HSE06 run on DyCuW₂O₈ (space group P-1), p-type transport finished: Seebeck coefficient at 600 K (doping 1e+18 per cm³) = 734 μV/K, Seebeck coefficient at 600 K (doping 1e+19 per cm³) = 536 μV/K, Seebeck coefficient at 600 K (doping 1e+20 per cm³) = 340 μV/K, Seebeck coefficient at 600 K (doping 1e+21 per cm³) = 153 μV/K
r²SCAN+U+rVV10 run on FeI₂Cl₂ (space group Cmmm) finished: volume = 30 Å³/atom